First-principles data

| Formula | Space group | Theory | Remark | Result |
|---|---|---|---|---|
| thallium lead iodide (TlPbI3) | #221 | DFT (PBE) | - | conventional cell volume 254.5 Å³; number of atoms in the cell 5; volume per atom 50.90 Å³ |
| La2PAs | #166 | DFT (PBEsol) | - | conventional cell volume (hexagonal axes) 331.0 Å³; number of formula units Z 3 |
| gallium tantalate (GaTaO4) | #65 | r2SCAN meta-GGA | - | conventional cell volume (Z = 2) 130.6 Å³ |
| Hg2MgSe2Te | #71 | DFT-LDA | - | conventional cell volume 278.2 Å³; number of formula units Z 2 |
| HgTaO3 | #38 | HSE06 hybrid DFT | - | conventional cell volume (Z = 2) 129.0 Å³; volume per atom 12.90 Å³ |
| LaMn3AlN4 | #84 | r2SCAN meta-GGA | - | conventional cell volume 443.5 Å³; number of atoms in the cell 36 |
| CsCuO | Cmcm | MACE-MPA-0+D3(BJ) (machine-learned potential) | - | conventional cell volume (12 atoms) 299.8 Å³ |
| CsTlCa2F6 | #225 | HSE06 hybrid DFT | - | conventional cell volume 736.4 Å³; number of atoms in the cell 40 |
| SrCd2Bi2 | P-3m1 | DFT (PBEsol) | - | conventional cell volume 158.0 Å³; number of formula units Z 1 |
| ScHfAl4 | #216 | LAK | - | conventional cell volume (24 atoms) 424.2 Å³ |
| WCu5 | #155 | DFT-LDA | - | conventional cell volume (hexagonal axes) 213.5 Å³; number of formula units Z 3 |
| Ni8Si | I4/mmm | MACE-MPA-0 (machine-learned potential) | - | conventional cell volume (Z = 2) 195.0 Å³; volume per atom 10.83 Å³ |
| InGa5N6 | #157 | PET-OMat-S (machine-learned potential) | - | conventional cell volume (Z = 1) 148.8 Å³; volume per atom 12.40 Å³ |
| NaCdF3 | #63 | r2SCAN meta-GGA | - | conventional cell volume 269.0 Å³; number of atoms in the cell 20; volume per atom 13.45 Å³ |
| Hg3Zn2Te5 | #8 | DFT (PBEsol) | - | conventional cell volume 634.8 Å³; number of formula units Z 2 |
| LiFe2NbO6 | Pbcn | r2SCAN meta-GGA | - | conventional cell volume 445.6 Å³; number of atoms in the cell 40 |
| TiAl3 | P-1 | MEAM (force field) | - | conventional cell volume 65.61 Å³; number of atoms in the cell 4; volume per atom 16.40 Å³ |
| ZrTiTa2Si2 | P4mm | revTPSS | - | conventional cell volume (6 atoms) 102.7 Å³; volume per atom 17.11 Å³ |
| NiWMo2 | #35 | PET-OMAD-S (machine-learned potential) | - | conventional cell volume (Z = 2) 113.8 Å³; volume per atom 14.23 Å³ |
| lanthanum vanadate (LaVO4) | #180 | DFT (PBE) | - | conventional cell volume 326.5 Å³; number of atoms in the cell 18 |
| ordered Au2S0.5Se0.5 | #38 | DFT (PBE) | doubtful | conventional cell volume (12 atoms) 310.0 Å³; volume per atom 25.84 Å³ |
| ZrSc2Fe3Pt6 | #12 | r2SCAN meta-GGA | - | conventional cell volume 370.3 Å³; number of formula units Z 2 |
| GaAl4Sb5 | I-4 | r2SCAN meta-GGA | - | conventional cell volume (20 atoms) 587.0 Å³ |
| α-PbO2-type SnO2 | Pbcn | BLYP | - | conventional cell volume (12 atoms) 153.2 Å³; volume per atom 12.77 Å³ |
| ordered PtGe0.25Si0.75 | #6 | PET-OMAD-S (machine-learned potential) | - | conventional cell volume 121.5 Å³; number of atoms in the cell 8 |
| Sc3GaO4 | #123 | r2SCAN meta-GGA | - | conventional cell volume (8 atoms) 108.2 Å³ |
| strontium metatantalate (SrTa2O6) | #162 | PET-OMAD-S (machine-learned potential) | - | conventional cell volume 128.4 Å³; number of formula units Z 1 |
| cubic SZO | #221 | SCAN | - | conventional cell volume (Z = 1) 71.17 Å³ |
| Ba2Lu2O5 | #63 | HSE06 hybrid DFT | - | conventional cell volume (36 atoms) 590.8 Å³ |
| LaPdAg | #189 | r2SCAN meta-GGA | - | conventional cell volume (Z = 3) 205.5 Å³ |
| C14H10N4S4 | #12 | r²SCAN+D3(BJ) | - | conventional cell volume 694.1 Å³; number of formula units Z 2 |
| C15H10O3 | #9 | r²SCAN+rVV10 | - | conventional cell volume (Z = 4) 1054 Å³ |